{"formula": "Nd₂PdSb₄", "sg": "P-4m2, #115", "xc": "r²SCAN+rVV10", "remark": "4f moments left out", "magnetic moment [μB per formula unit]": 0.00}
{"formula": "MgNi₂Ge₂", "sg": "I4/mmm, #139", "xc": "PBE", "magnetic moment [μB per formula unit]": 0.00}